First-principles data

Task: estimate the r2SCAN+rVV10 with HSE06 band edges result for scheelite-structured CaMoO₄ (112) with a Pb (111) overlayer.
Answer: electron injection barrier 0.61 eV

Q: What does r2SCAN with HSE06 band edges give for the YAu/GaN (0001) interface (remark: this method failed its lab check)?
A: The electron injection barrier is 1.16 eV and the hole injection barrier is 1.99 eV.

Q: What does r2SCAN with HSE06 band edges give for the Ni₂Ge/InAs (110) interface (remark: this method failed a lab check: a barrier's change between two contacts on one III–V crystal; this method failed a lab check: a barrier's change between two nitrides or other such compounds on Si or Ge)?
A: The electron injection barrier is -0.464 eV and the hole injection barrier is 0.714 eV.

Q: What does r2SCAN+rVV10 with HSE06 band edges give for P63/mmc La(0001) on R3c LiTaO3(11-20) (remark: this method failed a lab check: a barrier's change between two metals on one substrate)?
A: The electron injection barrier is 0.52 eV and the hole injection barrier is 4.73 eV.